| Compound | Space group | Case | Functional | E(ε) − E(0) [meV atom⁻¹] | avg. in-plane stress (+ = tension) [GPa] |
|---|---|---|---|---|---|
| ordered Zn0.5Hg0.5O | C2/c, #15 | -4.5% biaxial strain in the (001) plane | DFT (PBEsol) | 18.97 | -5.087 |